DFT results

amorphous 80SiO2-20CaO (mol%) | r2SCAN meta-GGA (remark: a learned potential made the glass) | low-frequency dielectric constant: 5.587
amorphous 55SiO2-27GeO2-18MgO (mol%) | r2SCAN meta-GGA (remark: a learned potential made the glass) | low-frequency dielectric constant: 5.836
amorphous 44.9HfO2-42.7TiO2-12.4Al2O3 (mol%) | r2SCAN meta-GGA (remark: a learned potential made the glass) | low-frequency dielectric constant: 19.047
amorphous Sb34Te36S30 | r2SCAN meta-GGA (remark: a learned potential made the glass) | low-frequency dielectric constant: 38.377
amorphous Sn66Al27W7 oxide | r2SCAN meta-GGA (remark: a learned potential made the glass) | low-frequency dielectric constant: 13.461
amorphous 55.2ZrO2-22.7Ta2O5-22.1TiO2 (mol%) | r2SCAN meta-GGA (remark: a learned potential made the glass) | low-frequency dielectric constant: 21.662
amorphous As30Se61Te9 | r2SCAN meta-GGA (remark: a learned potential made the glass) | low-frequency dielectric constant: 13.739
amorphous Ga25Ge15Se60 | r2SCAN meta-GGA (remark: a learned potential made the glass) | low-frequency dielectric constant: 11.7